## Bi2MgO4 [C2/m, monoclinic]
DFT (r2SCAN) results
volume of the unit cell: 201.9 Å³
number of formula units Z: 2